First-principles data

Within r²SCAN+U, CuBe2O3 (P42/mmc) is found to have a total spin moment of 0.00 μB per formula unit.
Y2CoRu2 (Immm) was studied in PBEsol+SOC (remark: another spin order may be lower), where its total spin moment per formula unit equals 1.30 μB.